CaGeTe2 [P4/mmm, No. 123] by r²SCAN+rVV10 shifted to the HSE06 gap => theoretical E_onset − Eg 0.04 eV, energy at which direct absorption first reaches 10 per micrometre 1.43 eV, optical absorption coefficient for vertical transitions at a wavelength of 589 nm 110 per μm, ideal solar cell efficiency η (thickness L = 0.5 μm, direct absorption) 30.7 %
ZnScInSe3 [Cmcm] by r²SCAN+rVV10 shifted to the HSE06 gap => theoretical E_onset − Eg 0.39 eV, energy at which direct absorption first reaches 10 per micrometre 2.68 eV, optical absorption coefficient for vertical transitions at a wavelength of 589 nm 0.83 per μm, ideal solar cell efficiency η (thickness L = 0.5 μm, direct absorption) 16.8 %
Li3Rh2NpS6 [C2/m, No. 12] by r²SCAN shifted to the HSE06 gap => theoretical E_onset − Eg 0.21 eV, energy at which direct absorption first reaches 10 per micrometre 1.50 eV, optical absorption coefficient for vertical transitions at a wavelength of 589 nm 37 per μm, ideal solar cell efficiency η (thickness L = 0.5 μm, direct absorption) 27.1 %
La2CuInSe4 [Cmcm, No. 63] by r²SCAN+rVV10 shifted to the HSE06 gap => theoretical E_onset − Eg 0.29 eV, energy at which direct absorption first reaches 10 per micrometre 2.90 eV, optical absorption coefficient for vertical transitions at a wavelength of 589 nm 1.3 per μm, ideal solar cell efficiency η (thickness L = 0.5 μm, direct absorption) 20.0 %